Calculated properties

Compound  Symmetry  System  Method  Remark  Result
Sc₃Se₂P₂  No. 12  -  SevenNet-l3i5 (machine-learned potential)  -  wavenumber of the lowest-lying optical phonon at the Brillouin zone centre (negative if imaginary) 89.57 cm-1
orthorhombic V₂O₅  No. 59  Liᵢ  r2SCAN+rVV10 with HSE06 band edges  further charges may be stable  zero-phonon line (ZPL) for hole capture at q = 0 2.83 eV; relaxation energy for hole capture in charge state 0 0.39 eV; avg. phonon energy (h⁺ capture at q = 0) 80 meV; lower-bound Huang-Rhys factor for capture of a hole by the defect with charge 0 4.8; classical barrier for nonradiative hole capture in charge state 0 3.87 eV; E_em (radiative h⁺ capture, initial charge 0) 2.45 eV